DFT results

Crystal; Symmetry; Method; Remark; Result
orthorhombic Fe2Co; Fmmm; PET-OMat-S (machine-learned potential); -; "unit cell volume 137.6 Å³; number of formula units Z 4"
monoclinic YScI6; C2; r2SCAN+rVV10; -; "unit cell volume 646.6 Å³; number of atoms in the cell 16; volume per atom 40.41 Å³"
monoclinic TaPt6Ni2; C2/m; MACE-MPA-0 (machine-learned potential); -; "unit cell volume 266.6 Å³; number of formula units Z 2; volume per atom 14.81 Å³"
Li10Ca9La6Mg4Au16Te15; P4/mmm; DFT-r2SCAN; -; "unit cell volume 1480 Å³; number of atoms in the cell 60"
cubic MgRh2Al; Fm-3m; DFT-r2SCAN; -; unit cell volume (16 atoms) 220.3 Å³
tetragonal Na2Te; P4/nmm; DFT-r2SCAN; -; "unit cell volume 178.3 Å³; number of atoms in the cell 6"
MgSbS2Cl; C2/m; DFT-HSE06; -; unit cell volume (20 atoms) 461.8 Å³
monoclinic GaAl4P4Sb; C2; PET-OMAD-S+D3(BJ) (machine-learned potential); -; "unit cell volume 425.7 Å³; number of formula units Z 2; volume per atom 21.28 Å³"
YScCS; P63mc; DFT-r2SCAN; -; "unit cell volume 138.2 Å³; number of formula units Z 2"
monoclinic BiIn3S6; P2_1/m; DFT-HSE06; -; unit cell volume (Z = 2) 553.0 Å³
WB6; P63/mmc; DFT-r2SCAN; -; "unit cell volume 332.2 Å³; number of atoms in the cell 42"
rhombohedral Lu6MoO12; R-3; MACE-MPA-0+D3(BJ) (machine-learned potential); -; "unit cell volume (hexagonal axes) 721.1 Å³; number of formula units Z 3; volume per atom 12.65 Å³"
rhombohedral ordered Zn0.25Hg0.75Te; R3m; DFT-PBEsol; -; "unit cell volume (hexagonal axes, 24 atoms) 787.8 Å³; volume per atom 32.82 Å³"
monoclinic Y2CoCrO6; P2_1/c; PBE+U; -; "unit cell volume (20 atoms) 219.2 Å³; volume per atom 10.96 Å³"
CuIn3Sb2Te2; C2; r2SCAN+rVV10; -; unit cell volume (Z = 2) 519.0 Å³
monoclinic Fe8Co5Ni3; P2/m; EAM (force field); doubtful: it relaxed to a cell whose proportions differ from the given one's by over 8%; "unit cell volume (Z = 1) 182.9 Å³; volume per atom 11.43 Å³"
Ta7Ag6; R-3m; PET-OMAD-S (machine-learned potential); -; "unit cell volume (hexagonal axes) 667.4 Å³; number of atoms in the cell 39"
W3MoO12; P4mm; DFT-r2SCAN; -; "unit cell volume 223.8 Å³; number of formula units Z 1; volume per atom 13.99 Å³"
tetragonal CaMg2; I4/mmm; DFT-r2SCAN; -; unit cell volume (6 atoms) 168.8 Å³
Ba2FeVO6; Pmm2; MACE-MPA-0 (machine-learned potential); -; "unit cell volume 135.5 Å³; number of atoms in the cell 10; volume per atom 13.55 Å³"
Cr3In; Pm-3n; DFT-PBEsol; -; unit cell volume (Z = 2) 105.8 Å³
monoclinic Hg2SCN; C2/m; optB88-vdW; -; "unit cell volume 451.6 Å³; number of formula units Z 4; volume per atom 22.58 Å³"
monoclinic VGe2O6; C2/c; DFT-PBEsol; -; unit cell volume (36 atoms) 450.5 Å³
trigonal SiGe; P3m1; MACE-MPA-0 (machine-learned potential); -; "unit cell volume 174.3 Å³; number of formula units Z 4"